DFT results

r2SCAN+rVV10 gives CoSi(100) [P213] grown on PbS(100) [Fm-3m] a shortest nearest-neighbour distance across the interface of 2.30 Å. r2SCAN meta-GGA predicts that Ge3O4 (space group #135) has an E_form of -1.5 eV/atom. r2SCAN + SOC predicts that hole transport in ordered Mg0.75Cd0.25O (space group #47) has a S (600 K, doping 1e+18 cm⁻³) of 681 μV K⁻¹, a S (600 K, doping 1e+19 cm⁻³) of 483 μV K⁻¹, a S (600 K, doping 1e+20 cm⁻³) of 286 μV K⁻¹ and a S (600 K, doping 1e+21 cm⁻³) of 111 μV K⁻¹. r2SCAN meta-GGA predicts that cerium tungsten molybdenum nitride (Ce2WMoN6) (space group #14) has a NN W–N separation of 2.00 Å, a NN Mo–N separation of 2.02 Å and a NN Ce–N separation of 2.38 Å.